Computed values

Within r2SCAN+SOC, electrons in BiInTe2 (R3m) (remark: The undoped crystal's own electrons and holes change the coefficient by 10 μV/K or more up to 10²⁰ per cm³ at 300 K, up to 10²⁰ at 600 K and up to 10²⁰ at 900 K, and the second set's often at heavier doping and lower temperature too. Those values, of which some even have their sign reversed, hang on the overlap, and on giving electrons and holes the same relaxation time. r2SCAN can close a real gap. HSE06 gives these bands no gap) is found to have an absolute Seebeck coefficient S(T = 300 K) at doping level N = 1e+18 cm⁻³ of 9 uV/K, an absolute Seebeck coefficient S(T = 300 K) at doping level N = 1e+19 cm⁻³ of 3 uV/K, an absolute Seebeck coefficient S(T = 300 K) at doping level N = 1e+20 cm⁻³ of -43 uV/K and an absolute Seebeck coefficient S(T = 300 K) at doping level N = 1e+21 cm⁻³ of -41 uV/K.